When TaNiP2 (Pnma, orthorhombic) is calculated with r2SCAN meta-GGA, the unit cell volume is 223.7 Å³ and the number of atoms in the cell is 16.

We ran r²SCANh on ScInS3 (Cmc21, orthorhombic) and found that its unit-cell volume is 480.4 Å³, its number of formula units Z is 4 and its volume per atom is 24.02 Å³.

When Pb4SnTe5 (C2/m, monoclinic) is calculated with DFT (PBEsol), the conventional cell volume (20 atoms) is 659.4 Å³.

When Sc2HfN3 (C2/m) is calculated with r2SCAN meta-GGA, the conventional cell volume is 274.1 Å³ and the number of formula units Z is 4.

We ran MACE-MPA-0 (machine-learned potential) on InGe (F-43m, cubic) and found that its unit-cell volume (Z = 4) is 245.2 Å³ and its volume per atom is 30.66 Å³.

When delta-Er2S3 (P21/m, monoclinic) is calculated with r²SCAN+D3, the cell volume V (Z = 6) is 682.2 Å³.

When NbW2S5Se (Cm, monoclinic) is calculated with PBE+D3(BJ), the cell volume is 325.0 Å³, the number of formula units Z is 2 and the volume per atom is 18.06 Å³.

We ran r2SCAN meta-GGA on LaCo5P2 (Immm, orthorhombic) and found that its unit-cell volume (16 atoms) is 209.9 Å³.

We ran DFT (PBEsol) on CaRhGe3 (Pm-3n, cubic) and found that its unit cell volume is 718.0 Å³, its number of formula units Z is 8 and its volume per atom is 17.95 Å³.

When TiVW (P4/nmm, tetragonal) is calculated with HSE06 hybrid DFT, the unit cell volume is 91.50 Å³ and the number of atoms in the cell is 6.

We ran rev-vdW-DF2 on alpha-SnSe (Pnma, orthorhombic) and found that its cell volume V (Z = 4) is 218.0 Å³ and its volume per atom is 27.25 Å³.

We ran DFT (PBEsol) on KYbSe2 (P63/mmc, hexagonal) and found that its cell volume is 217.8 Å³ and its number of atoms in the cell is 8.

We ran PET-OMat-S (machine-learned potential) on dhcp Al and found that its unit-cell volume is 65.78 Å³, its number of atoms in the cell is 4 and its volume per atom is 16.44 Å³.

When Pb5S2Se3 (R3m) is calculated with r²SCAN+SOC, the unit-cell volume (hexagonal axes) is 1101 Å³, the number of formula units Z is 3 and the volume per atom is 36.69 Å³.

We ran DFT (PBEsol) on Li7Cu (Pmmm, orthorhombic) and found that its cell volume is 140.1 Å³ and its number of atoms in the cell is 8.

When Fe3Co7 (Amm2, orthorhombic) is calculated with EAM (force field), the unit cell volume is 223.9 Å³ and the number of formula units Z is 2.